Calculated properties

According to PBE0, thallium hexafluorogermanate in P3̄m1, #164 has a unit cell volume (Z = 1) of 153.7 Å³.